First-principles data

Task: estimate the r²SCAN+U result for Cs2UBr6 (cesium hexabromouranate(IV)) [Fm-3m].
Answer: valence-band effective DOS at 300 K 1.5e+20 per cm³, splitting between the top valence band and the next same-spin band 0.00 eV and splitting between the highest spin-up and highest spin-down valence states 0.90 eV

Q: What does r²SCAN+U+rVV10 give for RbTlNiCl6 [P312]?
A: The valence-band effective DOS at 300 K is 5.6e+20 per cm³, the splitting between the top valence band and the next same-spin band is 0.00 eV and the splitting between the highest spin-up and highest spin-down valence states is 0.24 eV.

Q: What does DFT-r2SCAN give for Ag2BiZnF8 [P2/m]?
A: The valence-band effective DOS at 300 K is 3e+20 per cm³, the splitting between the top valence band and the next same-spin band is 0.36 eV and the splitting between the highest spin-up and highest spin-down valence states is 0.43 eV.

Q: What does DFT-r2SCAN give for GaGe4V20S40 [I-4]?
A: The valence-band effective DOS at 300 K is 5.3e+20 per cm³, the splitting between the top valence band and the next same-spin band is 0.00 eV and the splitting between the highest spin-up and highest spin-down valence states is 0.04 eV.

Task: estimate the r²SCAN+U result for Ca3Fe2Ga2O10 [Pc].
Answer: valence-band effective DOS at 300 K 1.1e+20 per cm³, splitting between the top valence band and the next same-spin band 0.00 eV and splitting between the highest spin-up and highest spin-down valence states 0.36 eV

Task: estimate the r²SCAN+rVV10 result for C8H20N2NiO6 [P2_1/c].
Answer: valence-band effective DOS at 300 K 3.4e+20 per cm³, splitting between the top valence band and the next same-spin band 0.00 eV and splitting between the highest spin-up and highest spin-down valence states 0.62 eV

Task: estimate the r²SCAN+rVV10 result for GdBr2Cl [C2/m].
Answer: valence-band effective DOS at 300 K 1.3e+20 per cm³ and splitting between the top valence band and the next same-spin band 0.13 eV

Task: estimate the r²SCAN+rVV10 result for C6H8Cl2CuN4 [P-1].
Answer: valence-band effective DOS at 300 K 2.8e+20 per cm³, splitting between the top valence band and the next same-spin band 0.00 eV and splitting between the highest spin-up and highest spin-down valence states 0.11 eV

Q: What does r²SCAN+U give for CaFeTeO6 [P312]?
A: The valence-band effective DOS at 300 K is 1.4e+20 per cm³, the splitting between the top valence band and the next same-spin band is 0.90 eV and the splitting between the highest spin-up and highest spin-down valence states is 0.79 eV.

Q: What does DFT-r2SCAN give for Cs2AlPu3O12 [R-3m]?
A: The valence-band effective DOS at 300 K is 1.7e+21 per cm³, the splitting between the top valence band and the next same-spin band is 0.00 eV and the splitting between the highest spin-up and highest spin-down valence states is 0.61 eV.

Task: estimate the DFT-r2SCAN result for Na2LiRuF6 [P2_1/c].
Answer: valence-band effective DOS at 300 K 2e+21 per cm³, splitting between the top valence band and the next same-spin band 0.00 eV and splitting between the highest spin-up and highest spin-down valence states 0.37 eV

Q: What does r²SCAN+U give for Cs4UBr7 [C2/m]?
A: The valence-band effective DOS at 300 K is 1.7e+21 per cm³, the splitting between the top valence band and the next same-spin band is 0.00 eV and the splitting between the highest spin-up and highest spin-down valence states is 1.71 eV.